formula & symmetry & method & result \\
\hline
Sc6Ru5Cu & Immm & DFT-r2SCAN & cell volume 392.4 Å³; number of atoms in the cell 24 \\
cubic Si3Ge5 & #215 & DFT (LDA) & unit cell volume 171.7 Å³; number of formula units Z 1 \\
triclinic ZrSn4O10 & #2 & DFT-HSE06 & unit-cell volume (30 atoms) 365.4 Å³ \\
Tm3Al2 & P42/mnm & DFT-r2SCAN & unit cell volume (Z = 4) 489.6 Å³ \\
Ti & P6/mmm & DFT (LDA) & unit-cell volume (3 atoms) 47.43 Å³ \\
Ti3Ta2NbMn3Ru3 & Cmm2 & DFT-PBEsol & unit cell volume (Z = 2) 337.0 Å³; volume per atom 14.04 Å³ \\
orthorhombic TiAl3 & #69 & PET-OMAD-S (machine-learned potential) & volume of the unit cell (16 atoms) 249.5 Å³ \\
B2 TiRu & Pm-3m & DFT-r2SCAN & cell volume V (2 atoms) 28.96 Å³ \\
monoclinic BiBrF2 & #12 & optB86b-vdW & volume of the conventional unit cell (16 atoms) 353.3 Å³; volume per atom 22.08 Å³ \\
monoclinic In6PAs5 & #6 & DFT-r2SCAN & cell volume (Z = 1) 336.2 Å³ \\
orthorhombic Mo2ZrN & #65 & rMS-RPBEl & cell volume 117.8 Å³; number of formula units Z 2 \\
monoclinic Ba2YS3 & #12 & SevenNet-l3i5 (machine-learned potential) & unit cell volume (24 atoms) 686.1 Å³; volume per atom 28.59 Å³ \\
rhombohedral Ca2InSbO6 & #146 & DFT-HSE06 & cell volume (hexagonal axes) 384.4 Å³; number of atoms in the cell 30 \\
MoCu2 & I4/mmm & DFT-PBEsol & cell volume (Z = 2) 76.06 Å³ \\
monoclinic Mo3WSeS7 & #8 & rVV10 & unit cell volume (24 atoms) 453.9 Å³ \\
tetragonal SrTi2As2O & #123 & DFT-r2SCAN & unit cell volume 114.8 Å³; number of formula units Z 1 \\